Computed values

Calculations on Sc$_3$AsTe (No. 11) with PBEsol, harmonic yield a ratio of the lowest phonon gap's upper edge to its lower (1 if there is no gap) by PBEsol of 1, a zero-point energy by PBEsol of 31.5 meV per atom and a vibrational entropy at 298 K by PBEsol of 165.5 J/(mol K). With r²SCAN, we obtain for Ti$_6$CN (No. 163) an energy above hull of 58 meV/atom, a cohesive energy of 5.84 eV/atom, a states at Fermi level of 0.75 per eV per atom, an unenhanced Sommerfeld coefficient of 14.16 mJ/(mol K²) and a density of 4.61 g/cm³. With PBEsol+DMFT, we obtain for TiCo2P2 (I4/mmm) an electronic heat capacity coefficient γ of 17.455 mJ/(mol K²). With r²SCAN, we obtain for MgHfCoRh (No. 99) an energy above hull of 63 meV/atom, a cohesive energy of 5.07 eV/atom, a states at Fermi level of 0.34 per eV per atom, an unenhanced Sommerfeld coefficient of 3.16 mJ/(mol K²), a density of 9.78 g/cm³ and a formation energy with spin-orbit coupling of -0.511 eV/atom.